Simulation summary

amorphous AlN, As on Al's site; HSE06 hybrid DFT (remark: this method missed its lab check in oxides; a learned potential made the glass; only 2 of 6 sites gave a value); site-to-site standard deviation of the vertical transition level (+2 → +1) relative to the valence band maximum 0.84 eV